Computed values

Crystal, Symmetry, Method, Result
C₁₃H₁₃N₃OS, P2₁, r2SCAN+rVV10, field gradient Vzz (O) 13.4 ×10²¹ V/m²; field gradient's asymmetry (O) 0.55; quadrupole coupling size (O) 8.27 MHz; highest NQR line (O) 2.36 MHz; field gradient Vzz (S) 21.3 ×10²¹ V/m²; field gradient's asymmetry (S) 0.75
V₈Cr₂Ir, C2/m, DFT-r2SCAN, field gradient Vzz (Cr) 1.57 ×10²¹ V/m²; field gradient's asymmetry (Cr) 0.05; quadrupole coupling size (Cr) 5.69 MHz; highest NQR line (Cr) 2.85 MHz
FeVO₃, P2₁/c, r2SCAN+U, field gradient Vzz (Fe) 12.8 ×10²¹ V/m²; field gradient's asymmetry (Fe) 0.39; field gradient Vzz (V) 3.78 ×10²¹ V/m²; field gradient's asymmetry (V) 0.40; quadrupole coupling size (V) 4.76 MHz; highest NQR line (V) 1.00 MHz
Zr4CoCuAs2, Pm, DFT-r2SCAN, field gradient Vzz (Co) -3.98 ×10²¹ V/m²; field gradient's asymmetry (Co) 0.39; quadrupole coupling size (Co) 40.4 MHz; highest NQR line (Co) 8.52 MHz; field gradient Vzz (Cu) 3.32 ×10²¹ V/m²; field gradient's asymmetry (Cu) 0.92
CsLiThBr₆, P3̄1c, r2SCAN+rVV10, field gradient Vzz (Cs) -4.61 ×10²¹ V/m²; field gradient's asymmetry (Cs) 0.00; quadrupole coupling size (Cs) 0.382 MHz; highest NQR line (Cs) 0.082 MHz; field gradient Vzz (Li) -0.012 ×10²¹ V/m²; field gradient's asymmetry (Li) 0.00
AgZnGa₅, C2/c, DFT-r2SCAN, field gradient Vzz (Ag) 1.36 ×10²¹ V/m²; field gradient's asymmetry (Ag) 0.21; field gradient Vzz (Zn) 1.72 ×10²¹ V/m²; field gradient's asymmetry (Zn) 0.53; quadrupole coupling size (Zn) 5.07 MHz; highest NQR line (Zn) 1.45 MHz
CoNiGa₂, P4/mmm, DFT-r2SCAN, field gradient Vzz (Co) 0.06 ×10²¹ V/m²; field gradient's asymmetry (Co) 0.00; quadrupole coupling size (Co) 0.619 MHz; highest NQR line (Co) 0.133 MHz; field gradient Vzz (Ni) -0.63 ×10²¹ V/m²; field gradient's asymmetry (Ni) 0.00
MnAu₃Zn₄, C2/m, DFT-r2SCAN, field gradient Vzz (Mn) 1.04 ×10²¹ V/m²; quadrupole coupling size (Mn) 8.28 MHz; highest NQR line (Mn) 2.48 MHz
Ra4AsBr4, C2/m, r2SCAN+rVV10, field gradient Vzz (As) -1.20 ×10²¹ V/m²; field gradient's asymmetry (As) 0.85; quadrupole coupling size (As) 9.03 MHz; highest NQR line (As) 5.03 MHz
La₃Pd₂Cu, P4/mmm, DFT-r2SCAN, field gradient Vzz (Pd) -1.61 ×10²¹ V/m²; field gradient's asymmetry (Pd) 0.00; quadrupole coupling size (Pd) 25.7 MHz; highest NQR line (Pd) 7.71 MHz; field gradient Vzz (Cu) 1.52 ×10²¹ V/m²; field gradient's asymmetry (Cu) 0.00
V₃SIBr₆, Cm, r2SCAN+U+rVV10, field gradient Vzz (S) -1.40 ×10²¹ V/m²; field gradient's asymmetry (S) 0.92; quadrupole coupling size (S) 2.34 MHz; highest NQR line (S) 1.33 MHz; field gradient Vzz (I) -3.44 ×10²¹ V/m²; field gradient's asymmetry (I) 0.60
LaPTe, P2₁/m, r2SCAN+rVV10, field gradient Vzz (Te) 8.21 ×10²¹ V/m²; field gradient's asymmetry (Te) 0.34
CaNb2S4, Pbcm, DFT-r2SCAN, field gradient Vzz (Ca) -2.86 ×10²¹ V/m²; field gradient's asymmetry (Ca) 0.51; quadrupole coupling size (Ca) 2.82 MHz; highest NQR line (Ca) 0.589 MHz
Zr₂CuAuGa₂, P3m1, DFT-r2SCAN, field gradient Vzz (Cu) -0.52 ×10²¹ V/m²; field gradient's asymmetry (Cu) 0.00; quadrupole coupling size (Cu) 2.75 MHz; highest NQR line (Cu) 1.37 MHz
Mg₃AgAu, Pm3̄m, DFT-r2SCAN, field gradient Vzz (Ag) -1.35 ×10²¹ V/m²; field gradient's asymmetry (Ag) 0.00
Sc₃Mg₄Ag, P4/mmm, DFT-r2SCAN, field gradient Vzz (Ag) -4.96 ×10²¹ V/m²; field gradient's asymmetry (Ag) 0.00
KCdPuBr6, P-31c, r2SCAN+U, field gradient Vzz (Br) -13.0 ×10²¹ V/m²; field gradient's asymmetry (Br) 0.55; quadrupole coupling size (Br) 97.3 MHz; highest NQR line (Br) 51.0 MHz
Tl₂LaPuSe₄, P2/m, r2SCAN+rVV10, field gradient Vzz (La) 4.22 ×10²¹ V/m²; field gradient's asymmetry (La) 0.27; quadrupole coupling size (La) 21.0 MHz; highest NQR line (La) 4.47 MHz
KNa₄Cu₃F₁₂, Im3̄, DFT-r2SCAN, field gradient Vzz (K) 0.00 ×10²¹ V/m²; field gradient Vzz (Na) 0.70 ×10²¹ V/m²; field gradient's asymmetry (Na) 0.00; quadrupole coupling size (Na) 1.77 MHz; highest NQR line (Na) 0.884 MHz; field gradient Vzz (Cu) -15.2 ×10²¹ V/m²
NaMgCl3, R-3, DFT-r2SCAN, field gradient Vzz (Na) -0.009 ×10²¹ V/m²; field gradient's asymmetry (Na) 0.00; quadrupole coupling size (Na) 0.023 MHz; highest NQR line (Na) 0.012 MHz; field gradient Vzz (Mg) 0.075 ×10²¹ V/m²; field gradient's asymmetry (Mg) 0.00
YPd3Al9, R32, DFT-r2SCAN, field gradient Vzz (Y) 0.84 ×10²¹ V/m²; field gradient's asymmetry (Y) 0.00; field gradient Vzz (Pd) 0.82 ×10²¹ V/m²; field gradient's asymmetry (Pd) 0.44; quadrupole coupling size (Pd) 13.2 MHz; highest NQR line (Pd) 3.81 MHz
Zr₃Pd₂Al, P4/mmm, DFT-r2SCAN, field gradient Vzz (Pd) -0.54 ×10²¹ V/m²; field gradient's asymmetry (Pd) 0.00; quadrupole coupling size (Pd) 8.64 MHz; highest NQR line (Pd) 2.59 MHz; field gradient Vzz (Al) -2.50 ×10²¹ V/m²; field gradient's asymmetry (Al) 0.00
Ti3Ta2Rh, Cmmm, DFT-r2SCAN, field gradient Vzz (Rh) -1.73 ×10²¹ V/m²; field gradient's asymmetry (Rh) 0.99
Sc6InGa5, Immm, DFT-r2SCAN, field gradient Vzz (In) -0.83 ×10²¹ V/m²; field gradient's asymmetry (In) 0.69; quadrupole coupling size (In) 15.5 MHz; highest NQR line (In) 2.49 MHz
akimotoite (MgSiO₃), R3̄, DFT-r2SCAN, field gradient Vzz (Mg) 0.35 ×10²¹ V/m²; field gradient's asymmetry (Mg) 0.00; quadrupole coupling size (Mg) 1.70 MHz; highest NQR line (Mg) 0.511 MHz; field gradient Vzz (Si) 0.42 ×10²¹ V/m²; field gradient's asymmetry (Si) 0.00
YTiP, P4/nmm, DFT-r2SCAN, field gradient Vzz (P) 1.19 ×10²¹ V/m²; field gradient's asymmetry (P) 0.00
SrCa₈Ag₂, C2/m, DFT-r2SCAN, field gradient Vzz (Sr) 2.14 ×10²¹ V/m²; field gradient's asymmetry (Sr) 0.43; quadrupole coupling size (Sr) 15.8 MHz; highest NQR line (Sr) 2.59 MHz; field gradient Vzz (Ag) 3.37 ×10²¹ V/m²; field gradient's asymmetry (Ag) 0.99
Y₄ZnInO, Cmcm, DFT-r2SCAN, field gradient Vzz (Zn) 2.72 ×10²¹ V/m²; field gradient's asymmetry (Zn) 0.21; quadrupole coupling size (Zn) 8.02 MHz; highest NQR line (Zn) 2.38 MHz; field gradient Vzz (In) -0.92 ×10²¹ V/m²; field gradient's asymmetry (In) 0.92
Pd₇InTe₂, I4/mmm, DFT-r2SCAN, field gradient Vzz (In) -2.05 ×10²¹ V/m²; field gradient's asymmetry (In) 0.00; quadrupole coupling size (In) 38.3 MHz; highest NQR line (In) 6.39 MHz; field gradient Vzz (Te) -1.11 ×10²¹ V/m²; field gradient's asymmetry (Te) 0.00
Ca₂Pd₃Bi₂, C2/m, DFT-r2SCAN, field gradient Vzz (Ca) -1.30 ×10²¹ V/m²; field gradient's asymmetry (Ca) 0.88; quadrupole coupling size (Ca) 1.28 MHz; highest NQR line (Ca) 0.252 MHz; field gradient Vzz (Bi) -31.2 ×10²¹ V/m²; field gradient's asymmetry (Bi) 0.81
Ag₄ZnAl₇, P3̄m1, DFT-r2SCAN, field gradient Vzz (Zn) -4.87 ×10²¹ V/m²; field gradient's asymmetry (Zn) 0.00; quadrupole coupling size (Zn) 14.4 MHz; highest NQR line (Zn) 4.31 MHz
HoNiAl₂, Cmcm, DFT-r2SCAN, field gradient Vzz (Ni) 2.96 ×10²¹ V/m²; field gradient's asymmetry (Ni) 0.16; quadrupole coupling size (Ni) 11.6 MHz; highest NQR line (Ni) 5.82 MHz; field gradient Vzz (Al) 2.16 ×10²¹ V/m²; field gradient's asymmetry (Al) 0.17